First-principles data

formula	space group	system	functional	remark	electron work function [eV]
Ba2Mg6Sn3	P-62m	(10-10) surface, 22.7 Å film	r2SCAN	-	3.01
B2 LiHg(211) surface	-	-	r2SCAN	-	3.38
TiAl3-type TaPd3(001) surface	-	a half-occupied layer of Pd termination above TaPd	r2SCAN	-	4.26
Sr5Ti5O13(001) surface	P-1	-	r2SCAN	-	3.11
PdRhO2(11-23) surface	R-3m	-	r2SCAN	-	4.84
ScCoGa5(113) surface	P4/mmm	no spin	r2SCAN	-	4.33
PdAg2(001) surface	I4/mmm	17.8 Å film	WC	doubtful	4.29
Tm3Fe4Ge4	Immm	(011) surface, ending in Tm over Fe	r2SCAN	-	3.32
Zr2Co2Au	P4/mbm	(100) surface, 10.3 Å film	HSE03	-	3.60
CeSc2S4	Cmcm	(130) surface	r2SCAN	-	2.97
Hf2NiAs(10-1) surface	P2_1/m	no spin	r2SCAN	-	4.20
Zr5AlSb3(10-11) surface	P6_3/mcm	Al termination above Zr	r2SCAN	-	3.83
CoNiCuAl2(11-20) surface	P3m1	7.8 Å film	r2SCAN+rVV10	-	4.73
BaRuO4F	P-1	(001) surface, ending in 2 O over Ru	r2SCAN	-	5.05
Hf2CoSn(010) surface	P2_1/m	7.2 Å film	HSEsol+SOC	-	4.03
TiAu2Al	Fm-3m	(110) surface, 11.3 Å film	LDA	-	4.86